Computed values

Q: What does HSE06 hybrid DFT give for a germanium–oxygen defect pair (Ge_Si–Oᵢ) in Si?
A: The association energy for (Ge_Si–Oᵢ)× formed from Ge_Si× + Oᵢ× (energy released on pairing) is 0.00 eV.